| formula | symmetry | theory | result |
|---|---|---|---|
| Pb3VN3 | No. 63 | DFT-PBEsol | unit-cell volume 507.2 Å³; number of formula units Z 4 |
| Zn3SiS2F6 | P-3m1 | r²SCAN+D3(BJ) | unit-cell volume 186.8 Å³; number of formula units Z 1 |
| AlAsO4 | No. 113 | DFT (r2SCAN) | unit-cell volume (Z = 2) 107.4 Å³ |
| MgGeTeO6 | No. 102 | DFT (r2SCAN) | unit-cell volume (18 atoms) 185.0 Å³; volume per atom 10.28 Å³ |